First-principles data

With r2SCAN, we obtain for KCuZrS3 in No. 63 a theoretical density of 3.71 g/cm^3, a formation energy ΔE_cp relative to the most competing phases of -73 meV atom⁻¹ and an energy of cohesion of 4.70 eV/atom.